First-principles data

DFT-PBEsol predicts that hexagonal Co3Pd (P-6m2) has a mass density of 10.14 g/cm^3, an avg. NN distance rNN of 2.454 Å, a unit-cell parameter a of 2.564 Å, a unit cell dimension c of 8.147 Å and a mean Pd-site bond distance (CN = 12) of 2.592 Å.
DFT (r2SCAN) gives orthorhombic Ti3Ir2NiPb2Si (Amm2) a mass density of 11.08 g/cm^3, an avg. NN distance rNN of 2.521 Å, a unit-cell parameter a of 3.445 Å, a b lattice parameter of 12.67 Å, a unit cell dimension c of 7.064 Å and a mean Pb-site bond distance (CN = 12) of 3.043 Å.
DFT (r2SCAN) predicts that HfGeSe (P4/nmm) has a mass density of 9.74 g/cm^3, an energy relative to competing phases of -30 meV per atom, an energy of cohesion of 5.33 eV per atom and a density of states at the Fermi energy of 0.11 per eV per atom. Experiment gives it a density of 9.8 g/cm³ (tetragonal, X-ray density from lattice parameters).
DFT (r2SCAN) gives TlPd2O4 (I41/a) a mass density of 9.49 g/cm^3, an energy relative to competing phases of 44 meV per atom, an energy of cohesion of 3.76 eV per atom and a density of states at the Fermi energy of 0.37 per eV per atom.
DFT (r2SCAN) gives amorphous Fe-B-Si (20 at.% B and 10 at.% Si, balance Fe) (remark: a learned potential made the glass) a ρ of 6.967 g/cm^3, a mean coordination number of 11.95, a bond length averaged over all bonds of 2.458 Å and a formation energy E_f of -0.040 eV per atom.
DFT (r2SCAN) predicts that hexagonal Mg7Cd (P-6m2) has a mass density of 2.67 g/cm^3, an energy relative to competing phases of 10 meV per atom, an energy of cohesion of 1.66 eV per atom and a density of states at the Fermi energy of 0.32 per eV per atom.
DFT (r2SCAN) gives monoclinic La2Ir2Sn (C2/c) a mass density of 10.93 g/cm^3, an energy relative to competing phases of -12 meV per atom, an energy of cohesion of 5.92 eV per atom and a density of states at the Fermi energy of 0.57 per eV per atom.
r²SCAN+rVV10 gives tetragonal BeZnGe2As4 (I-42m) a mass density of 5.18 g/cm^3, an energy relative to competing phases of 14 meV per atom and an energy of cohesion of 3.46 eV per atom.
DFT (r2SCAN) gives amorphous Ni0.48Zr0.27P0.25 (remark: a learned potential made the glass) a ρ of 7.150 g/cm^3 and a formation energy E_f of -0.757 eV per atom.
r²SCAN+U predicts that HgSc8Cr8F48 (F-43m) has a mass density of 3.24 g/cm^3 and an energy relative to competing phases of 33 meV per atom.
a learned potential predicts that amorphous S0.452Ge0.27Si0.14Ga0.07Se0.068 has a ρ of 3.085 g/cm^3, an atomic density of 38.493 atoms/nm³ and a mean coordination number of 2.991.
DFT (r2SCAN) predicts that tetragonal ZrHg (P4/mmm) has a mass density of 11.3 g/cm^3.